Formula, Symmetry, Method, VLT (10 nm film) [%], Interband ε2 averaged over 800–2500 nm
AcS, "Fm-3m, No. 225", r²SCAN+rVV10, 83, 2.8